DFT results

AlI3 (P21/c)
functional: r2SCAN+D4
unit cell volume: 680.8 Å³
number of formula units Z: 4

PdAuSn8 (C222)
functional: MACE-MPA-0 (machine-learned potential)
unit cell volume: 507.9 Å³
number of formula units Z: 2

AgInAl2O4 (P-6m2)
functional: PBEsol
conventional cell volume: 90.86 Å³
number of atoms in the cell: 8
volume per atom: 11.36 Å³

L12 NbCo3 (Pm-3m)
functional: r2SCAN
unit-cell volume (4 atoms): 46.67 Å³

Cu2CdGeS2Se2 (Fmm2)
functional: HISS+SOC
unit cell volume (32 atoms): 684.8 Å³

Lu2BeO4 (Pnma)
functional: r2SCAN
cell volume V: 345.2 Å³
number of atoms in the cell: 28

Cd2SO (P4/mmm)
functional: r2SCAN
cell volume V (Z = 1): 67.61 Å³

Hf2ZrTiO8 (Cmm2)
functional: r2SCAN+D3(BJ)-ATM
volume of the unit cell (24 atoms): 288.6 Å³

Li2HPO4 (Pmn21)
functional: PBEsol
cell volume (Z = 2): 157.8 Å³
volume per atom: 9.860 Å³

wurtzite MgTe
functional: PET-OMat-S (machine-learned potential)
volume of the conventional unit cell: 138.1 Å³
number of atoms in the cell: 4
volume per atom: 34.52 Å³

Li3Sb (Fm-3m)
functional: LDA
conventional cell volume (16 atoms): 262.8 Å³

LaY3Ag2 (P4/mmm)
functional: PBEsol
cell volume (Z = 1): 157.6 Å³

MgAg3 (Pmmn)
functional: PET-MAD-S 1.6 (machine-learned potential)
cell volume: 140.4 Å³
number of atoms in the cell: 8
volume per atom: 17.56 Å³

PbSn3 (P-4m2)
functional: r2SCAN+rVV10
volume of the unit cell: 145.4 Å³
number of atoms in the cell: 4

Co2PdSi2 (P4/mbm)
functional: LDA
unit cell volume (Z = 2): 112.5 Å³

EuMgGe (Pnma)
functional: PBE+U
unit-cell volume (Z = 4): 304.6 Å³
volume per atom: 25.38 Å³

HfCo3B (Pm-3m)
functional: HISS
unit cell volume: 54.08 Å³
number of formula units Z: 1

Li4GaRh3O8 (R-3m)
functional: r2SCAN
cell volume V (hexagonal axes, 48 atoms): 444.5 Å³

CdHfO3 (Pm-3m)
functional: r2SCAN
remark: doubtful
cell volume: 66.85 Å³
number of atoms in the cell: 5

KGeBrF2 (P21)
functional: r2SCAN+rVV10
unit cell volume (10 atoms): 242.7 Å³

Ba2GaSbO6 (Fm-3m)
functional: TPSS
unit cell volume: 529.2 Å³
number of atoms in the cell: 40

BaSrZnO3 (Imm2)
functional: PBEsol
cell volume: 194.4 Å³
number of atoms in the cell: 12
volume per atom: 16.20 Å³

TiTaNi2Al4 (Pmm2)
functional: EAM (force field)
remark: doubtful: it relaxed to a cell whose proportions differ from the given one's by over 8%
cell volume V: 124.7 Å³
number of atoms in the cell: 8

CoIr2Si6 (P-3m1)
functional: SCAN
unit cell volume (Z = 1): 127.7 Å³